{"formula": "RhCo5Ni2", "sg": "Pmmn", "xc": "LDA", "DOS within ~0.4 eV of EF [states/eV per atom]": 1.135, "spin polarisation in the vicinity of the Fermi level [%]": -34.66, "largest single-site spin moment (m_max) [μ_B]": 1.684}
{"formula": "PtAuNiGa", "sg": "P4/mmm", "case": "2 + 2 superlattice", "xc": "HSE06", "remark": "doubtful", "DOS within ~0.4 eV of EF [states/eV per atom]": 0.426}
{"formula": "Pd6NiAu", "sg": "P4/mmm", "case": "spins alternating (001) planes", "xc": "r2SCAN", "DOS within ~0.4 eV of EF [states/eV per atom]": 1.166, "largest single-site spin moment (m_max) [μ_B]": 1.085, "energy with respect to the ferromagnetically initialized state [meV per Ni atom]": 13.26}
{"formula": "SrMg2AuAg", "sg": "Fmm2", "xc": "PBEsol", "DOS within ~0.4 eV of EF [states/eV per atom]": 0.504, "highest phonon frequency at q = 0 for the cell used in the calculation [cm^-1]": 276.6}